Compound & Space group & Method & ΔH$_f$ [eV per atom] \\
\hline
Al$_5$As$_3$S$_3$ & Pna2$_1$, no. 33 & r2SCAN+rVV10 & -0.9 \\
Cu$_3$Na$_2$RbP$_2$ & R$\bar{3}$m, no. 166 & r2SCAN & -0.4 \\